First-principles data

Formula, Space group, Method, Result
BaC2, C2/c, PBEsol, conventional cell volume 271.7 Å³; number of atoms in the cell 12
WB₂ (tungsten diboride), #166, r2SCAN, "conventional cell volume (hexagonal axes, Z = 6) 164.3 Å³; volume per atom 9.126 Å³"
BaMn2Pb2, Fmmm, MACE-MPA-0 (machine-learned potential), conventional cell volume (20 atoms) 575.5 Å³; volume per atom 28.78 Å³
Cs₂UO₄ (cesium monouranate), #139, r2SCAN, conventional cell volume 290.4 Å³; number of atoms in the cell 14
Ti₃ZrO₈, #3, r2SCAN, conventional cell volume 129.2 Å³; number of formula units Z 1
GaCo₄Fe₈Ge₃, #215, PBEsol, conventional cell volume (16 atoms) 178.4 Å³
MnCuAl2, I4/mmm, r2SCAN, conventional cell volume (Z = 2) 107.5 Å³
cubic BAs, F-43m, r2SCAN0, conventional cell volume (8 atoms) 107.8 Å³; volume per atom 13.48 Å³